Simulation summary

At the r2SCAN meta-GGA level, Y2Zn (I4/mmm, #139) shows a magnetic moment of 0.00 μB/formula unit.
According to r²SCAN+rVV10, NaLiMg2As2 (P-4m2, #115) has a magnetic moment of 0.00 μB/formula unit.
According to AM05, La4MoSbSe2 (P2/m, #10) (remark: another spin order may be lower) has a magnetic moment of 0.99 μB/formula unit.
At the r2SCAN meta-GGA level, Ga2Al2GeO8 (C2/m) shows a magnetic moment of 0.00 μB/formula unit.
According to DFT (PBEsol), CuFeI4 (I-4) (remark: not the ground state) has a magnetic moment of 4.89 μB/formula unit.
According to r²SCAN+U, Li2CrO3 (Immm, #71) has a magnetic moment of 2.00 μB/formula unit.
At the DFT (PBE) level, ScRu2 (Fd-3m, #227) shows a magnetic moment of 0.00 μB/formula unit.
At the PBEsol+U level, KSmTe2 (R-3m, #166) (remark: other calculations of this phase find no net moment) shows a magnetic moment of 5.50 μB/formula unit.
According to r2SCAN meta-GGA, Sr2Ru3O10 (P1, #1) (remark: the magnetic order is undecided) has a magnetic moment of 2.00 μB/formula unit.
According to r2SCAN meta-GGA, Ca2AgSi3 (Fmmm, #69) has a magnetic moment of 0.00 μB/formula unit.
According to r²SCAN+rVV10, Tl2TeO6 (P2_12_12_1, #19) has a magnetic moment of 0.00 μB/formula unit.
At the HSE06 hybrid DFT level, CuPd3O4 (Pmna, #53) shows a magnetic moment of 0.00 μB/formula unit.